First-principles data

Crystal & Space group & Case & Method & Result & expt. \\
\hline
PdAu5Zn2 & Pbam & - & r²SCAN & ρλ figure of merit along the worst transport axis 14.8 ×10⁻¹⁶ Ω m² & - \\
NiTeO4 & P21/c & N_O (next to 2 Ni and 1 Te), 1 in every 24 substituted & TM & total spin magnetic moment of the cell 1 μB; maximum local spin moment 1.635 μB & - \\
LaPt2Al & R-3m & - & WC+SOC & average DOS within approximately ±0.2 eV of the Fermi level 0.518 states/eV per atom; mean carrier speed at the Fermi energy 4.999 10⁵ m/s & - \\
orthorhombic-I hafnia & - & - & LDA & calculated Eg^dir 4.263 eV & HfO2 (phase not stated): smallest direct gap = 5.9 eV \\
Hf4NiSi & P4/mcc & - & r²SCAN & net spin magnetic moment including spin–orbit interaction 0.25 μB per formula unit & - \\
Li3NpSn2S6 & C2/m & - & r²SCAN & principal component of the electric field gradient at the tin site 0.90 ×10²¹ V/m²; EFG asymmetry parameter η at the Sn site 0.39 & - \\
Rb2Mn(SO4)2·6H2O & P21/c & (001) surface plane, terminated by H (out of OH2) over half a layer of H, OH (out of OH2) and 2 O, from the bulk band edges & r2SCAN+U & VBM depth below vacuum 5.43 eV & - \\
Li2LaAcSi2 & P-3m1 & - & r²SCAN & E_form -0.58 eV/atom & - \\
ordered BaSe0.25Te0.75 & Pmmm & biaxial ε∥ = -0.8%, (001) plane & r2SCANh & calculated bandgap 2.45 eV & - \\
Ba4SiAs4 & P-43n & - & r2SCAN+rVV10 & barium phonon band centre 80 cm⁻¹; silicon phonon band centre 308 cm⁻¹; arsenic phonon band centre 128 cm⁻¹ & - \\
BaCeAuTeSe2 & Cmcm & - & r2SCAN+rVV10 & principal component of the electric field gradient at the barium site -3.60 ×10²¹ V/m²; EFG asymmetry parameter η at the Ba site 0.32; absolute value of eQV_zz/h at the barium nucleus 20.6 MHz; highest NQR transition frequency for Ba 10.5 MHz; principal component of the electric field gradient at the tellurium site -23.3 ×10²¹ V/m²; EFG asymmetry parameter η at the Te site 0.38 & - \\
BaSrZrS4 & I4mm & - & TASK & harmonic average of the effective mass of holes over crystal directions 0.936 m₀ & - \\